First-principles data

Crystal  Symmetry  Theory  Remark  Result
Eu₂PH  No. 166  r2SCAN  -  unit cell volume (hexagonal axes, Z = 3) 276.6 Å³
NBrCl  P-1  rVV10  -  unit cell volume (6 atoms) 158.9 Å³
Li₂Th₂Si₃  No. 63  r2SCAN  -  unit cell volume (Z = 4) 553.3 Å³
TiHf₂S₆  No. 162  r2SCAN+rVV10  -  unit cell volume 191.5 Å³; number of formula units Z 1; volume per atom 21.28 Å³
BaSb  No. 2  PET-OMat-S (machine-learned potential)  -  unit cell volume 164.0 Å³; number of formula units Z 2; volume per atom 40.99 Å³
Mg₁₆Ge₁₆Sb₃₁H  No. 3  HSEsol  -  unit cell volume 1936 Å³; number of atoms in the cell 64
La₃NiIn₃Ge₂  No. 189  PBEsol  -  unit cell volume (9 atoms) 211.2 Å³
CsBi₂Br₇  No. 2  HSEsol  -  unit cell volume 741.4 Å³; number of formula units Z 2; volume per atom 37.07 Å³
BaRh₃B₂  No. 191  r2SCAN  -  unit cell volume 84.48 Å³; number of atoms in the cell 6
antimony tribromide  No. 62  r2SCAN+rVV10  -  unit cell volume (Z = 4) 531.8 Å³; volume per atom 33.24 Å³
MoOS  No. 129  r2SCAN  doubtful: it relaxed to a cell whose proportions differ from the given one's by over 8%  unit cell volume (Z = 2) 86.08 Å³
MgCdS2  Cm  r2SCAN  -  unit cell volume 383.0 Å³; number of formula units Z 4
Mg₂CuAlS₄  No. 121  HSE06  -  unit cell volume 328.7 Å³; number of atoms in the cell 16
CoNiGeSi  No. 6  PET-OMat-S (machine-learned potential)  -  unit cell volume 101.7 Å³; number of atoms in the cell 8
GaNbS2Se2  P3m1  PBE+D3(BJ)  -  unit cell volume 117.1 Å³; number of atoms in the cell 6
SrRu₂Si  No. 51  r2SCAN  -  unit cell volume (8 atoms) 162.1 Å³
LaPtAs  No. 109  PBEsol  -  unit cell volume 265.0 Å³; number of atoms in the cell 12; volume per atom 22.08 Å³
CuAu2Zn4  R-3m  r2SCAN  -  unit cell volume (hexagonal axes) 331.0 Å³; number of formula units Z 3
Sc2TiS4  Cmmm  HSE06  -  unit cell volume (Z = 2) 265.4 Å³
ZrIrAs  No. 129  r2SCAN+SOC  -  unit cell volume (Z = 2) 120.3 Å³
C₆H₃I₃  No. 15  r2SCAN+D3(BJ)  -  unit cell volume 900.7 Å³; number of formula units Z 4; volume per atom 18.77 Å³
Zn₂Sn₂SbP₃  No. 5  PBEsol  -  unit cell volume 387.2 Å³; number of atoms in the cell 16; volume per atom 24.20 Å³
YScCl3  C2/m  r2SCAN  -  unit cell volume (Z = 4) 510.4 Å³; volume per atom 25.52 Å³
ScZr₃Sn₂  No. 115  r2SCAN  -  unit cell volume 138.5 Å³; number of atoms in the cell 6
Sn5S2Se3  I4/mmm  r2SCAN  -  unit cell volume 522.6 Å³; number of atoms in the cell 20
Ag2AlBO4  P-42m  r2SCAN  -  unit cell volume 86.48 Å³; number of formula units Z 1
Na2AuScF6  Fm-3m  PET-MAD-S 1.6 (machine-learned potential)  -  unit cell volume (40 atoms) 681.4 Å³; volume per atom 17.04 Å³
Ba2ZrMnO6  Fm-3m  MS-B86bl  not the ground state  unit cell volume 534.6 Å³; number of formula units Z 4
ScMn₂B₆  No. 71  PBEsol  -  unit cell volume (18 atoms) 150.9 Å³
FrK₂H₃  No. 164  PBEsol  -  unit cell volume (Z = 1) 151.1 Å³
barium zincate  No. 166  PBEsol  -  unit cell volume (hexagonal axes) 260.5 Å³; number of formula units Z 3
SrScZn₂Ga₂  No. 164  PBEsol  -  unit cell volume (Z = 1) 121.9 Å³